brannerite-type ZnV2O6 (C2/m), Zn vacancy by r2SCAN with HSE06 band edges → ZPL energy for electron capture by the +2 charge state 2.04 eV, relaxation energy E_rel (electron capture, initial charge +2) 0.76 eV, luminescence band maximum for radiative capture of an electron by the defect with charge +2 1.28 eV, PL FWHM (300 K, electron capture, initial charge +2) 0.51 eV